Simulation summary

- trigonal Al2 Fe9 Pt1 in P-3m1: r2SCAN elastic tensor component C44 15.25 GPa, largest on-site spin moment 2.885 μB
- triclinic F8 In1 Zn2 in P-1: HSE06 calculated single-layer band gap 0.81 eV
- Y2RhIr3 in R-3m: r2SCAN atomic volume 17.8 A^3/atom
- orthorhombic Cs5 F2 O4 Ta1 in Amm2: r2SCAN+rVV10 ⟨V_Bader⟩(Cs) 35.3 Å3, ⟨V_Bader⟩(Ta) 12.8 Å3, ⟨V_Bader⟩(O) 19.7 Å3, ⟨V_Bader⟩(F) 17.7 Å3
- monoclinic Ag2 Ba5(100) slab in C2/c, terminated by a half-occupied layer of Ba, with Ba and Ag beneath: r2SCAN work function 2.40 eV
- triclinic Be2(BO3)(OH)·H2O in P1, positive charge carriers (holes): r2SCAN + spin-orbit coupling (remark: The holes are so heavy that they may hop rather than move in bands, which the calculation assumes) absolute Seebeck coefficient S(T = 300 K) at doping level N = 1e+18 cm⁻³ 754 μV/K, absolute Seebeck coefficient S(T = 300 K) at doping level N = 1e+19 cm⁻³ 556 μV/K, absolute Seebeck coefficient S(T = 300 K) at doping level N = 1e+20 cm⁻³ 361 μV/K, absolute Seebeck coefficient S(T = 300 K) at doping level N = 1e+21 cm⁻³ 188 μV/K
- monoclinic S3 Ta1 Ti1 in P21/m: r2SCAN ε″ (interband, 3 eV) 7.8, ε″ (interband, 5 eV) 7.2
- Ti5Pd4Pt in P4/mmm: r2SCAN elastic constant C11 302 GPa, elastic constant C12 71.3 GPa, elastic constant C13 137 GPa, elastic constant C33 273 GPa, elastic constant C44 85.8 GPa, elastic constant C66 32.2 GPa
- tetragonal Cl2 I2 Mg1 Rb2 in I4/mmm: MACE-MPA-0 (machine-learned potential) shear modulus (VRH average) 5.32 GPa, aggregate Young's modulus Y (VRH) 14.00 GPa, elastic tensor component C11 21.29 GPa, elastic tensor component C12 2.92 GPa, elastic tensor component C13 10.57 GPa, elastic tensor component C33 30.48 GPa
- HoRh(100) grown on Ag2SiS3(001): r2SCAN+rVV10 shortest interfacial contact distance 2.89 Å, interface dipole (ID) 0.42 eV
- orthorhombic BaSiO3, Fe substitutional on Si (Fe_Si), at the allowed chemical potentials that minimize its formation energy: r2SCAN with HSE06 band edges defect formation energy of the -1 charge state for E_F at the valence band edge 3.90 eV, defect formation energy of the -2 charge state for E_F at the valence band edge 9.01 eV, defect formation energy of the -3 charge state for E_F at the valence band edge 15.23 eV
- tetragonal Sr4 Zn1 in I4/m: HSE06 minimum optical phonon frequency ω_min at the Γ point (imaginary modes negative) 46.11 1/cm